1. tetragonal KH4F5 [I4_1/a], V_F, 4b position, fractional coordinates 0, 0.25, 0.62: r2SCAN with HSE06 band edges (+/-) defect level above the top of the valence band 6.89 eV, (+/-) defect level below the bottom of the conduction band 3.06 eV
2. ZnAl2Te4 [I-4], Al vacancy, site 2b at 0 0 0.5: hybrid DFT (HSE06) (remark: further charges may be stable) (3+/2+) defect level above the top of the valence band 0.20 eV, (3+/2+) defect level below the bottom of the conduction band 2.24 eV, (2+/+) defect level above the top of the valence band 0.44 eV, (2+/+) defect level below the bottom of the conduction band 2.00 eV, (+/-) defect level above the top of the valence band 0.53 eV, (+/-) defect level below the bottom of the conduction band 1.91 eV
3. monoclinic YBS3O12 [C2/c], Si_B: DD-RSH-CAM (+/-) defect level above the top of the valence band 6.50 eV, (+/-) defect level below the bottom of the conduction band 4.10 eV
4. antifluorite magnesium germanide [Fm-3m], Ge_i: DD-RSH-CAM (remark: further charges may be stable) (2+/+) defect level above the top of the valence band 0.45 eV, (2+/+) defect level below the bottom of the conduction band 0.04 eV, (+/0) defect level above the top of the valence band 0.49 eV, donor ionization energy (+/0) 0.00 eV
5. amorphous Nb2O5, Al on Nb's site, mean over sites: hybrid DFT (HSE06) (remark: this method failed its lab check; a learned potential made the glass) acceptor ionization energy (0/-) 2.31 eV, (0/-) defect level below the bottom of the conduction band 2.01 eV, (-/2-) defect level above the top of the valence band 1.21 eV, (-/2-) defect level below the bottom of the conduction band 3.11 eV, (0/2-) defect level above the top of the valence band 1.76 eV, (0/2-) defect level below the bottom of the conduction band 2.56 eV
6. non-crystalline O0.6La0.4, Al_i, ⟨…⟩ over sites: hybrid DFT (HSE06) (remark: this method failed its lab check; a learned potential made the glass; the carrier often lies away from the defect) (3+/2+) defect level above the top of the valence band 3.91 eV, (3+/2+) defect level below the bottom of the conduction band 0.82 eV, (2+/+) defect level above the top of the valence band 3.94 eV, (2+/+) defect level below the bottom of the conduction band 0.78 eV
7. orthorhombic Ba2MgBiSb [Cmc2_1], K_Ba, 4a site at (0, 0.2, 0.32): hybrid DFT (HSE06) acceptor ionization energy (0/-) 0.02 eV, (0/-) defect level below the bottom of the conduction band 1.17 eV
8. monoclinic Cu2Al2Se3S [C2], N_S: r2SCAN with HSE06 band edges (remark: further charges may be stable) acceptor ionization energy (0/-) 0.56 eV, (0/-) defect level below the bottom of the conduction band 1.90 eV
9. monoclinic Ga4SnS7 [Pc], S_i: r2SCAN with HSE06 band edges (remark: further charges may be stable) (2+/0) defect level above the top of the valence band 1.05 eV, (2+/0) defect level below the bottom of the conduction band 2.19 eV, acceptor ionization energy (0/-) 2.13 eV, (0/-) defect level below the bottom of the conduction band 1.12 eV, (-/2-) defect level above the top of the valence band 2.22 eV, (-/2-) defect level below the bottom of the conduction band 1.02 eV
10. Lu2Ge2O7 [P-1], N on O's site, site 2i at 0.04 0.9 0.64: r2SCAN with HSE06 band edges (3+/2+) defect level above the top of the valence band 0.59 eV, (3+/2+) defect level below the bottom of the conduction band 4.72 eV, acceptor ionization energy (0/-) 2.14 eV, (0/-) defect level below the bottom of the conduction band 3.16 eV
11. amorphous Ta2O5, Cr on Ta's site, mean over sites: DFT (r2SCAN) (remark: the same calculation in HSE06 failed its lab check; a learned potential made the glass) (+/0) defect level above the top of the valence band 1.20 eV, acceptor ionization energy (0/-) 1.53 eV, (-/2-) defect level above the top of the valence band 1.90 eV, (2-/3-) defect level above the top of the valence band 3.45 eV, (0/2-) defect level above the top of the valence band 1.71 eV
12. rhombohedral Ag2Ta4O11 [R-3c], H_i: hybrid DFT (HSE06) (+/-) defect level above the top of the valence band 3.42 eV, (+/-) defect level below the bottom of the conduction band 0.71 eV
13. alpha-mercuric sulfide, F_S: hybrid DFT (HSE06) (+/-) defect level above the top of the valence band 1.51 eV, (+/-) defect level below the bottom of the conduction band 0.75 eV
14. orthorhombic Mg2VN3 [Cmc2_1], Al_Mg: r2SCAN with HSE06 band edges (+/0) defect level above the top of the valence band 2.48 eV, donor ionization energy (+/0) 0.58 eV
15. monoclinic C2H5NaO6P2Zn [P2_1/c], F_O, Wyckoff position 4e at (0.38, 0.54, 0.08): hybrid DFT (HSE06) (+/-) defect level above the top of the valence band 3.92 eV, (+/-) defect level below the bottom of the conduction band 2.66 eV
16. monoclinic ZrO2 [P21/c], Mg on Zr's site next to Sc on Zr's site: PBE0 (-/3-) defect level above the top of the valence band 2.01 eV
17. hexagonal-diamond germanium, In_Ge: hybrid DFT (HSE06) acceptor ionization energy (0/-) 0.02 eV, (0/-) defect level below the bottom of the conduction band 0.37 eV [experiment: Ge (Fd-3m): defect level above the valence band = 0.01199 eV (for In, acceptor, ground state), defect level above the valence band = 0.0112 eV (for In, acceptor, ionization energy)]
18. rhombohedral calcium cyanamide [R-3m], Cu_i: r2SCAN with HSE06 band edges (remark: further charges may be stable) (+/-) defect level above the top of the valence band 3.33 eV, (+/-) defect level below the bottom of the conduction band 1.49 eV
19. zinc-blende InP [F-43m], Cd on In's site next to a vacancy of P: DFT (r2SCAN) (remark: at or just beyond a band edge in HSE06) acceptor ionization energy (0/-) 1.10 eV
20. baddeleyite-type hafnia, (Ta_Hf + Si_Hf) complex: PBE0 (remark: some electrons of Si_Hf–Ta_Hf(-2) may be the host's own; some electrons of Si_Hf–Ta_Hf(-3) may be the host's own) (2-/3-) defect level above the top of the valence band 5.87 eV
21. Sr2MgAs2 [Cmc21], La on Sr's site, site 4a at 0 0.04 0: r2SCAN+rVV10 with HSE06 band edges (remark: further charges may be stable) (+/0) defect level above the top of the valence band 1.82 eV, donor ionization energy (+/0) 0.03 eV
22. orthorhombic Cs2RbInP2 [Ibam], V_P: r2SCAN+rVV10 with HSE06 band edges (2+/+) defect level above the top of the valence band 0.20 eV, (2+/+) defect level below the bottom of the conduction band 1.35 eV, (+/0) defect level above the top of the valence band 1.27 eV, donor ionization energy (+/0) 0.28 eV
23. orthorhombic MgCoBO4 [Pnma], Li_Mg: r2SCAN with HSE06 band edges acceptor ionization energy (0/-) 1.93 eV, (0/-) defect level below the bottom of the conduction band 2.47 eV
24. LiSi2N3 [Cmc21], Si on N's site, site 4a at 0 0.23 0.57: r2SCAN with HSE06 band edges (remark: further charges may be stable) acceptor ionization energy (0/-) 3.51 eV, (0/-) defect level below the bottom of the conduction band 3.00 eV